Simulation summary

r2SCAN meta-GGA run on Rb2CuP3S9 (space group Cc) finished: unit cell volume (60 atoms) = 1791 Å³, volume per atom = 29.85 Å³
r2SCAN meta-GGA run on Ti₃Ni₁₂Al (space group Im3̄m, No. 229) finished: unit cell volume = 360.3 Å³, number of atoms in the cell = 32
r2SCAN meta-GGA run on Sc₃PbB₅ (space group R3̄m, No. 166) finished: unit cell volume (hexagonal axes) = 698.2 Å³, number of atoms in the cell = 54
DFT (PBEsol) run on ZnMn (space group Pm3̄m, No. 221) finished: unit cell volume = 25.43 Å³, number of atoms in the cell = 2
r2SCAN meta-GGA run on ordered Sn₀.₅Ge₀.₅ (space group F4̄3m, No. 216) finished: unit cell volume = 230.2 Å³, number of atoms in the cell = 8
r2SCAN+U run on LiNiOF (space group Pmc2₁, No. 26) finished: unit cell volume = 146.1 Å³, number of formula units Z = 4
r2SCAN meta-GGA run on Ta₅VN₆ (space group Cm, No. 8) finished: unit cell volume (24 atoms) = 264.8 Å³
DFT (PBEsol) run on Cs2RbCuF6 (space group Fm-3m) finished: unit cell volume (Z = 4) = 752.5 Å³
PET-OMat-S (machine-learned potential) run on Ni₃AgAl₂ (space group P4/mmm, No. 123) finished: unit cell volume = 76.36 Å³, number of formula units Z = 1
DFT (PBEsol) run on LuAg₂O₄ (space group I4₁/a, No. 88) finished: unit cell volume (Z = 4) = 336.8 Å³
DFT (PBEsol) run on NbAs (space group I4₁md, No. 109) finished: unit cell volume (Z = 4) = 137.3 Å³, volume per atom = 17.16 Å³
DFT (PBEsol) run on MgYSn2 (space group P4/mmm) finished: unit cell volume (4 atoms) = 95.76 Å³
DFT (PBE) run on LiB₆ (space group Pm3̄m, No. 221) finished: unit cell volume (7 atoms) = 70.84 Å³, volume per atom = 10.12 Å³
r2SCAN meta-GGA run on InTa₃O₉ (space group P1̄, No. 2) finished: unit cell volume (26 atoms) = 314.6 Å³
HSE06+D3 run on PoSe2 (space group P-3m1) finished: unit cell volume (3 atoms) = 81.57 Å³, volume per atom = 27.19 Å³
DFT-LDA run on post-perovskite CaRuO₃ finished: unit cell volume = 213.0 Å³, number of formula units Z = 4
SevenNet-0+D3(BJ) (machine-learned potential) run on CuAg2TeS3Cl (space group Cm) finished: unit cell volume = 352.9 Å³, number of atoms in the cell = 16
r2SCAN meta-GGA run on Sr₂Ga₃Ge (space group Pmm2, No. 25) finished: unit cell volume = 151.1 Å³, number of formula units Z = 1
r2SCAN meta-GGA run on RbInMo₂O₈ (space group P3̄m1, No. 164) finished: unit cell volume = 225.4 Å³, number of formula units Z = 1
AM05 run on NaN₃ (space group C2/m, No. 12) finished: unit cell volume = 122.1 Å³, number of formula units Z = 2
mBEEF run on Mn₂CoGa (space group F4̄3m, No. 216) finished: unit cell volume = 202.6 Å³, number of formula units Z = 4
DFT (PBE) run on Hg₃Zn₂Se₂Te₃ (space group R3m, No. 160) finished: unit cell volume (hexagonal axes) = 940.7 Å³, number of formula units Z = 3
r2SCAN+U run on Ag5Cu2F12 (space group Cm) finished: unit cell volume (Z = 2) = 509.6 Å³
DFT (PBEsol) run on PbGe7 (space group I-42m) finished: unit cell volume = 396.6 Å³, number of formula units Z = 2
PBE+D3 run on ordered Cd₀.₅Zn₀.₅O (space group P3m1, No. 156) finished: unit cell volume (4 atoms) = 57.77 Å³, volume per atom = 14.44 Å³
DFT (PBEsol) run on Hf₂InB₂ (space group Cmmm, No. 65) finished: unit cell volume = 144.6 Å³, number of atoms in the cell = 10, volume per atom = 14.46 Å³
r2SCAN meta-GGA run on Sn₂Si₅Ge (space group Pm, No. 6) finished: unit cell volume = 190.0 Å³, number of formula units Z = 1, volume per atom = 23.75 Å³
HISS run on Mo₂RuNi (space group Pmm2, No. 25) finished: unit cell volume = 53.84 Å³, number of formula units Z = 1
r2SCAN meta-GGA run on SrBaZnN₂ (space group I4mm, No. 107) finished: unit cell volume = 209.2 Å³, number of atoms in the cell = 10
DFT-LDA run on Zr4LiC2Bi (space group P-6m2) finished: unit cell volume = 143.8 Å³, number of atoms in the cell = 8, volume per atom = 17.98 Å³
DFT-LDA run on CdCl₂ (space group R3̄m, No. 166) finished: unit cell volume (hexagonal axes) = 209.4 Å³, number of atoms in the cell = 9
MACE-MPA-0 (machine-learned potential) run on Pb₂TiSnO₆ (space group Pmm2, No. 25) finished: unit cell volume (Z = 1) = 137.3 Å³